At the r²SCAN level, monoclinic RbGaCr2O8 (space group C2/m, #12) shows an rms displacement u_rms of Cr along [100] at T = 298 K of 0.098 angstrom, a b-axis RMS displacement of Cr at 298 K of 0.082 angstrom, a Cr c-axis RMS displacement at 298 K of 0.099 angstrom, an rms displacement u_rms of O along [100] at T = 298 K of 0.132 angstrom, a b-axis RMS displacement of O at 298 K of 0.122 angstrom and an O c-axis RMS displacement at 298 K of 0.131 angstrom.
At the r2SCAN+rVV10 level, CsP7 (space group Pbcm) (at 600 K) shows a κ_L of 0.57 W/m·K, an isotopically pure lattice thermal conductivity of 0.57 W/m·K, a lattice thermal conductivity including grain-boundary scattering (100 nm grains) of 0.55 W/m·K, a thermal diffusivity due to phonons of 0.38 mm²/s, a ρc_v of 1.52 MJ/(m³ K) and a heat-capacity-weighted anharmonic linewidth (% of frequency) of 6.4.